Q: What does PBEsol give for Sr2HfTiO6 (P4/mmm)?
A: The unit-cell volume is 127.8 Å³ and the number of formula units Z is 1.

Task: estimate the r2SCAN result for Rb2LiGaF6 (Fm-3m).
Answer: unit-cell volume 542.3 Å³, number of atoms in the cell 40 and volume per atom 13.56 Å³

Q: What does MACE-MPA-0 (machine-learned potential) give for SrCaBi3 (C2/c)?
A: The unit cell volume (Z = 4) is 708.2 Å³.

Task: estimate the LDA result for CaRu2Ge2 (I4/mmm).
Answer: unit cell volume (Z = 2) 174.1 Å³ and volume per atom 17.41 Å³

Task: estimate the HSE06 result for FeO (C2/c).
Answer: unit cell volume (8 atoms) 81.52 Å³

Task: estimate the PBEsol result for monoclinic KO3Cl.
Answer: unit cell volume (10 atoms) 172.5 Å³

Q: What does r2SCAN+SOC give for Mo3AlCN (P-3m1)?
A: The unit-cell volume is 144.6 Å³, the number of formula units Z is 2 and the volume per atom is 12.05 Å³.

Task: estimate the r2SCAN result for SrAsH (R3m).
Answer: volume of the conventional unit cell (hexagonal axes, Z = 3) 201.2 Å³ and volume per atom 22.36 Å³

Task: estimate the r2SCAN result for RhSF (C2/m).
Answer: unit cell volume 193.8 Å³, number of atoms in the cell 12 and volume per atom 16.15 Å³

Q: What does r2SCAN+U give for Li2CoO3 (Immm)?
A: The volume of the unit cell is 95.16 Å³ and the number of atoms in the cell is 12.

Task: estimate the r2SCAN+U result for KNiH9C2O10 (P-1).
Answer: cell volume 205.4 Å³, number of formula units Z 1 and volume per atom 8.930 Å³

Q: What does PBEsol give for KSnS2 (R-3m)?
A: The conventional cell volume (hexagonal axes, 12 atoms) is 297.5 Å³ and the volume per atom is 24.79 Å³.

Q: What does r2SCAN+rVV10 give for KInP2 (P-421m)?
A: The volume of the unit cell (Z = 2) is 237.5 Å³.

Q: What does HSE06 give for CaCuAsF (P4/nmm)?
A: The unit cell volume is 133.1 Å³ and the number of atoms in the cell is 8.

Task: estimate the HSE06 result for Sc2W2BC2 (P1).
Answer: unit cell volume (Z = 2) 185.5 Å³

Q: What does r2SCAN+D3(BJ) give for orthorhombic I (Cmce)?
A: The unit cell volume is 332.9 Å³ and the number of atoms in the cell is 8.

Q: What does SevenNet-0 (machine-learned potential) give for Pu2ZnPd3 (R-3m) (remark: doubtful: it relaxed to a cell whose proportions differ from the given one's by over 8%)?
A: The conventional cell volume (hexagonal axes, Z = 3) is 353.7 Å³.

Q: What does r2SCAN give for PdAu9Ta12N10 (Pmm2)?
A: The volume of the unit cell is 424.0 Å³ and the number of atoms in the cell is 32.

Q: What does HSE06 give for Cs2Ca2AsSb (P4mm)?
A: The unit-cell volume is 243.6 Å³ and the number of formula units Z is 1.

Q: What does HSE06 give for CuGa3As2Se2 (P-4m2)?
A: The volume of the conventional unit cell is 180.6 Å³ and the number of formula units Z is 1.

Task: estimate the r2SCAN+rVV10 result for CsBaNbSe4 (P21/m).
Answer: cell volume 487.8 Å³ and number of formula units Z 2

Q: What does PBEsol give for ordered Sn0.5Si0.5O2 (Cmmm)?
A: The unit cell volume (12 atoms) is 119.4 Å³.

Q: What does r2SCAN+U give for CuMg2NiO4 (Imma)?
A: The unit-cell volume is 300.5 Å³, the number of atoms in the cell is 32 and the volume per atom is 9.390 Å³.

Q: What does r2SCAN+rVV10 give for Cs4Te3SeS2 (P1)?
A: The volume of the unit cell is 387.5 Å³ and the number of formula units Z is 1.